Computed values

r2SCAN+rVV10 run on LiMnO4 (space group P21/c, no. 14) finished: shear modulus G = 20 GPa, E-modulus = 51 GPa
DFT (r2SCAN) run on VFeCo4Ga2 (space group R-3m) finished: shear modulus G = 102 GPa, E-modulus = 261 GPa
DFT (r2SCAN) run on Ba2Ru2Si2C (space group C2/m, no. 12) finished: shear modulus G = 36.0 GPa, E-modulus = 91.0 GPa, Poisson's ratio = 0.26, ρ_calc = 5.76 g/cm3, K = 61.0 GPa, universal anisotropy factor A_U = 0.66
DFT (r2SCAN) run on Mg7In2Ga (space group P3m1, no. 156) finished: shear modulus G = 17.5 GPa, E-modulus = 46.2 GPa, Poisson's ratio = 0.32, ρ_calc = 3.35 g/cm3, K = 42.9 GPa, universal anisotropy factor A_U = 2.8
r2SCAN+rVV10 run on Ag4SiTe5 (space group I4, no. 79) finished: shear modulus G = 21.6 GPa, E-modulus = 57.2 GPa, Poisson's ratio = 0.33, ρ_calc = 7.44 g/cm3, K = 54.8 GPa, universal anisotropy factor A_U = 0.88
r2SCAN+rVV10 run on SbOF3 (space group P-1, no. 2) finished: shear modulus G = 11.8 GPa, E-modulus = 30.6 GPa, Poisson's ratio = 0.30, ρ_calc = 4.23 g/cm3, K = 17.4 GPa, universal anisotropy factor A_U = 3.6
DFT (r2SCAN) run on Ti2Fe3Sb2 (space group R3m) finished: shear modulus G = 87.0 GPa, E-modulus = 195 GPa, Poisson's ratio = 0.12, ρ_calc = 7.89 g/cm3, K = 85.5 GPa, universal anisotropy factor A_U = 0.00
DFT (r2SCAN) run on LaAuAl6 (space group P4/mmm, no. 123) finished: shear modulus G = 44.9 GPa, E-modulus = 115 GPa, Poisson's ratio = 0.28, ρ_calc = 5.14 g/cm3, K = 84.8 GPa, universal anisotropy factor A_U = 0.29
DFT (r2SCAN) run on TiTa3Ir4 (space group P4/mmm, no. 123) finished: shear modulus G = 112 GPa, E-modulus = 297 GPa, Poisson's ratio = 0.33, ρ_calc = 18.1 g/cm3, K = 285 GPa, universal anisotropy factor A_U = 0.52
DFT (r2SCAN) run on MnFe4Co2Al (space group Pmma, no. 51) finished: shear modulus G = 88 GPa, E-modulus = 223 GPa
DFT (r2SCAN) run on Heusler Co2MnGa (space group Fm-3m) finished: shear modulus G = 102 GPa, E-modulus = 261 GPa
r2SCAN+rVV10 run on BaLu2Hf4S12 (space group P-3) finished: shear modulus G = 25 GPa, E-modulus = 61 GPa
DFT (r2SCAN) run on AuAl (space group P21/c) finished: shear modulus G = 25 GPa, E-modulus = 70 GPa
r2SCAN+rVV10 run on CH2N4O (space group P41212, no. 92) finished: shear modulus G = 6.7 GPa, E-modulus = 17.5 GPa, Poisson's ratio = 0.30, ρ_calc = 1.81 g/cm3, K = 14.3 GPa, universal anisotropy factor A_U = 7.6
DFT (r2SCAN) run on Rb2C2 (space group Pnma, no. 62) finished: shear modulus G = 7.9 GPa, E-modulus = 20.8 GPa, Poisson's ratio = 0.32, ρ_calc = 2.98 g/cm3, K = 19.6 GPa, universal anisotropy factor A_U = 0.25
DFT (r2SCAN) run on CaCoIn4 (space group Pmma, no. 51) finished: shear modulus G = 37.8 GPa, E-modulus = 92.9 GPa, Poisson's ratio = 0.23, ρ_calc = 6.95 g/cm3, K = 56.9 GPa, universal anisotropy factor A_U = 0.21
DFT (r2SCAN) run on Dy3FeSi2 (space group Pnma, no. 62) finished: shear modulus G = 42 GPa, E-modulus = 106 GPa
DFT (r2SCAN) run on AcVO3 (space group Pm-3m, no. 221) finished: shear modulus G = 104 GPa, E-modulus = 264 GPa
DFT (r2SCAN) run on Fe2Pt3Cu (space group P4/mmm, no. 123) finished: shear modulus G = 79.5 GPa, E-modulus = 212 GPa, Poisson's ratio = 0.33, ρ_calc = 15.3 g/cm3, K = 214 GPa, universal anisotropy factor A_U = 0.76
DFT (r2SCAN) run on MgNiAu2 (space group P4/mmm, no. 123) finished: shear modulus G = 48.7 GPa, E-modulus = 131 GPa, Poisson's ratio = 0.34, ρ_calc = 13 g/cm3, K = 137 GPa, universal anisotropy factor A_U = 1.3
DFT (r2SCAN) run on MgZn7O8 (space group Cm, no. 8) finished: shear modulus G = 42.9 GPa, E-modulus = 117 GPa, Poisson's ratio = 0.37, ρ_calc = 5.36 g/cm3, K = 146 GPa, universal anisotropy factor A_U = 0.06
DFT (r2SCAN) run on MgBeGeB5 (space group Cmce) finished: shear modulus G = 111 GPa, E-modulus = 263 GPa
DFT (r2SCAN) run on La8AuGe5 (space group I-4, no. 82) finished: shear modulus G = 21.4 GPa, E-modulus = 56.5 GPa, Poisson's ratio = 0.32, ρ_calc = 6.73 g/cm3, K = 52.1 GPa, universal anisotropy factor A_U = 0.32
DFT (r2SCAN) run on ScPt5 (space group Cmmm, no. 65) finished: shear modulus G = 84 GPa, E-modulus = 226 GPa